Crystal	Space group	System	Theory	Remark	Result
CaSi2O5	P-1	C substitutional on O, atomic position 2i: 0.07, 0.2, 0.39	r²SCAN with HSE06 band edges	further charges may be stable	unpaired electrons (charge +4) 0.00; unpaired electrons (charge +3) 1; unpaired electrons (charge +2) 0.00; unpaired electrons (charge 0) 2; unpaired electrons (charge -1) 1; unpaired electrons (charge -2) 0.00
Rb2Li14Pb3O14	Immm	interstitial H	r²SCAN with HSE06 band edges	further charges may be stable	unpaired electrons (charge +1) 0.00; unpaired electrons (charge 0) 1
Ga2Si2O7	P21/c	P substitutional on Si	r²SCAN with HSE06 band edges	-	unpaired electrons (charge +1) 0.00; unpaired electrons (charge 0) 1; unpaired electrons (charge -1) 0.00
beta-Ge3N4	P63/m	N-on-Ge antisite defect	r²SCAN with HSE06 band edges	-	unpaired electrons (charge +1) 0.00; unpaired electrons (charge 0) 1; unpaired electrons (charge -1) 0.00; unpaired electrons (charge -2) 1